{"formula": "orthorhombic Y2TiO5", "case": "Vac_Y, Wyckoff position 4c at (0.14, 0.25, 0.56), growth conditions giving the defect its lowest formation energy", "xc": "r2SCAN with HSE06 band edges", "formation energy ΔEf with the Fermi level at the center of the bandgap [eV]": 2.84}